Computed values

formula	symmetry	theory	magnetic moment per atom [Bohr magnetons per atom]	lab value
PtNi₃	R3̄m	DFT-PBEsol	0.6	Ni0.75Pt0.25 (alloy): saturation moment per atom = 0.44 μB
Sc₃Mn	Cmcm	DFT-r2SCAN	0.0	-
C₁₂H₁₀CuN₂O₆	Cc	r²SCAN+rVV10	0.0	-
elpasolite Cs₂NaAmCl₆	-	r²SCAN+rVV10	0.6	-